Simulation summary

As2 In4 N1 Sb1 (P-4m2) was studied in HSE, where its calculated electronic band gap equals 0.00 eV.